r2SCAN meta-GGA run on tetragonal Al2 B1 In1 N4 (P4̄2m, #111), neutral aluminum-site vacancy (VAl), 64 atoms per supercell, pure elements as reference finished: ΔE_f = 7.17 eV
PET-OMAD-S (machine-learned potential) run on monoclinic Ba4 I2 Pd1 Se1 (P2/m, #10), neutral barium-site vacancy (VBa) (next to 3 I, 1 Pd and 2 Se), 32 atoms per supercell, pure elements as reference finished: ΔE_f = 1.17 eV
SevenNet-l3i5 (machine-learned potential) run on trigonal yttrium scandium indium nitride (YSc₃In₂N₆) (P3̄m1, #164), neutral scandium-on-indium antisite (ScIn), 36 atoms per supercell, pure elements as reference finished: ΔE_f = -4.20 eV
r2SCAN meta-GGA run on trigonal strontium manganese iron oxide (Sr₃Mn₂FeO₉) (P3m1, #156), neutral manganese-site vacancy (VMn) (site 1 of 2), 45 atoms per supercell, pure elements as reference (remark: doubtful) finished: ΔE_f = 7.49 eV
r2SCAN+rVV10 run on rhombohedral Cs₄PbBr₆, neutral lead-site vacancy (VPb), under lead-rich conditions finished: ΔE_f = 4.97 eV
PET-OMat-S (machine-learned potential) run on hexagonal Mg-Y-Zr compound Mg₆Y₂Zr (P6/mmm, #191), neutral zirconium-on-yttrium antisite (ZrY), 27 atoms per supercell, pure elements as reference finished: ΔE_f = 0.64 eV
r2SCAN meta-GGA run on tetragonal platinum indium silicide (Pt₅InSi) (P4/mmm, #123), neutral silicon-site vacancy (VSi), under silicon-rich conditions finished: ΔE_f = 4.57 eV
DFT-LDA run on cubic cesium sodium scandium hydride (Cs₂NaScH₆) (Fm3̄m, #225), neutral hydrogen-site vacancy (VH), 40 atoms per supercell, pure elements as reference (remark: doubtful: it includes the strain energy of another functional's geometry) finished: ΔE_f = 1.52 eV
DFT-LDA run on monoclinic Bi3 S1 Sb1 Te5 (Cm, #8), neutral copper interstitial (Cuᵢ), 30 atoms per supercell, pure elements as reference finished: ΔE_f = 1.09 eV
DFT (PBEsol) run on rhombohedral Ru-Ir compound Ru₄Ir (R3̄m, #166), neutral nitrogen interstitial (Nᵢ), supercell size: 35 atoms, chemical potential limit: Ru-rich finished: ΔE_f = 0.29 eV
SevenNet-l3i5 (machine-learned potential) run on tetragonal lanthanum palladium germanide (La₂Pd₅Ge₂) (P4/mmm, #123), neutral palladium-on-germanium antisite (PdGe), 36 atoms per supercell, pure elements as reference finished: ΔE_f = 0.25 eV
r2SCAN meta-GGA run on orthorhombic indium gallium aluminum phosphide (In₂GaAl₄P₇) (Imm2, #44), neutral indium-site vacancy (VIn), 28 atoms per supercell, pure elements as reference finished: ΔE_f = 4.65 eV
DFT (PBEsol) run on orthorhombic ordered PbS₀.₇₅Se₀.₂₅ (Fmm2, #42), neutral selenium-site vacancy (VSe), 32 atoms per supercell, pure elements as reference finished: ΔE_f = 1.99 eV
DFT (PBEsol) run on orthorhombic B1 C2 F2 Li1 O4 (Cmcm, #63), neutral carbon-site vacancy (VC), 40 atoms per supercell, pure elements as reference finished: ΔE_f = 2.42 eV
r2SCAN+D4 run on rhombohedral magnesium lutetium aluminum oxide (MgLuAlO₄) (R3m, #160), neutral oxygen-site vacancy (VO) (next to 1 Al), 28 atoms per supercell, pure elements as reference finished: ΔE_f = 7.16 eV
HSE06 hybrid DFT run on Cr3B2 (P4/mbm), neutral H interstitial, 30-atom cell, B-rich (remark: doubtful: it includes the strain energy of another functional's geometry) finished: ΔE_f = 0.80 eV
DFT-LDA run on Ca2Zn2In (P4/mbm), neutral O interstitial, 30-atom cell, from the pure elements (remark: doubtful: it includes the strain energy of another functional's geometry) finished: ΔE_f = -3.88 eV
HSE06 hybrid DFT run on monoclinic As2 In6 N3 P1 (Cm, #8), neutral indium-on-arsenic antisite (InAs) (site 2 of 2), 36 atoms per supercell, pure elements as reference (remark: doubtful: it includes the strain energy of another functional's geometry) finished: ΔE_f = 2.25 eV
r2SCAN+rVV10 run on chalcopyrite AgGaSe₂, neutral silver-site vacancy (VAg), under silver-rich conditions finished: ΔE_f = 0.57 eV
vdW-DF-cx run on trigonal Mo3 Nb1 S2 Se6 (P3m1, #156), neutral molybdenum-site vacancy (VMo) (site 3 of 3), 36 atoms per supercell, pure elements as reference (remark: doubtful: it includes the strain energy of another functional's geometry) finished: ΔE_f = 5.63 eV
r2SCAN meta-GGA run on rhombohedral C1 Cd1 N2 (R3̄m, #166), neutral nitrogen-site vacancy (VN), under nitrogen-rich conditions finished: ΔE_f = 2.68 eV
DFT (PBEsol) run on orthorhombic Zr-Ta-Mo compound ZrTaMo₁₄ (Cmmm, #65), neutral helium interstitial (Heᵢ), 32 atoms per supercell, pure elements as reference finished: ΔE_f = 4.62 eV
r2SCAN meta-GGA run on orthorhombic molybdenum nitride (Mo₂N) (Pmmn, #59), neutral molybdenum-site vacancy (VMo), Wyckoff position 2a at (0.25, 0.25, 0.66), Mo-rich limit finished: ΔE_f = 1.38 eV
DFT (PBEsol) run on tetragonal Mg-Zr compound Mg₃Zr (P4/mmm, #123), neutral krypton interstitial (Krᵢ), supercell size: 48 atoms, chemical potential limit: Zr-rich finished: ΔE_f = 5.94 eV
DFT (PBEsol) run on MgGeP2 (P-4m2), neutral Mg vacancy, 32-atom cell, from the pure elements finished: ΔE_f = 2.35 eV
r2SCAN meta-GGA run on SrMg8Zn4 (I4/mmm), neutral N interstitial, 52-atom cell, from the pure elements finished: ΔE_f = -1.60 eV
r2SCAN meta-GGA run on paratellurite (TeO₂), neutral tellurium-site vacancy (VTe), under tellurium-rich conditions finished: ΔE_f = 5.46 eV
HSE06 hybrid DFT run on hexagonal hafnium copper antimonide (Hf₅CuSb₃) (P6₃/mcm, #193), neutral hafnium-site vacancy (VHf) (7-fold site), 36 atoms per supercell, pure elements as reference (remark: doubtful: it includes the strain energy of another functional's geometry) finished: ΔE_f = 1.55 eV
r2SCAN+rVV10 run on mixed-valence perovskite CsAuI₃, neutral iodine-site vacancy (VI), under iodine-rich conditions finished: ΔE_f = 1.05 eV
DFT (PBEsol) run on trigonal ordered Sn₀.₂₅Ge₀.₆₈₇₅Si₀.₀₆₂₅ (P3m1, #156), neutral germanium-site vacancy (VGe) (site 9 of 11), 48 atoms per supercell, pure elements as reference (remark: doubtful: a label or description may not fit the structure that was computed) finished: ΔE_f = 0.99 eV
r2SCAN meta-GGA run on trigonal Ga6 P1 Sb5 (P3m1, #156), neutral antimony-site vacancy (VSb) (site 1 of 5), 36 atoms per supercell, pure elements as reference (remark: doubtful) finished: ΔE_f = 3.05 eV
r2SCAN+U+rVV10 run on Bi2CoO3(SO4) (Pbcm), neutral O vacancy, O-rich finished: ΔE_f = 2.87 eV